Calculated properties

Hf<sub>2</sub>ZrRh<sub>6</sub>Ga<sub>3</sub> [Immm, No. 71] was studied in r2SCAN+SOC, where its unit cell volume (Z = 2) equals 368.5 Å³.
Within TM, ScIn<sub>2</sub>N<sub>3</sub> [Immm, No. 71] is found to have a unit cell volume of 147.6 Å³ and a number of atoms in the cell of 12.
Within DFT-r2SCAN, B₂Hg₂Ir₄Pr [#191] is found to have a volume of the unit cell (Z = 3) of 449.3 Å³.
Pt4V2O9 [C2/c] was studied in r2SCAN+U, where its conventional cell volume equals 739.2 Å³, its number of atoms in the cell equals 60 and its volume per atom equals 12.32 Å³.
Within rVV10, W<sub>2</sub>MoTe<sub>6</sub> [P3m1, No. 156] is found to have a unit cell volume of 240.6 Å³ and a number of atoms in the cell of 9.
LiHg2InS4 [I-4] was studied in DFT-r2SCAN, where its volume of the conventional unit cell equals 388.6 Å³ and its number of atoms in the cell equals 16.
TbBi [Fm-3m, No. 225] was studied in r2SCAN+rVV10, where its conventional cell volume (8 atoms) equals 249.0 Å³ and its volume per atom equals 31.13 Å³.
Within optB86b-vdW, W<sub>3</sub>Ta<sub>2</sub>C<sub>5</sub> [P-6m2, No. 187] is found to have a conventional cell volume (10 atoms) of 108.6 Å³.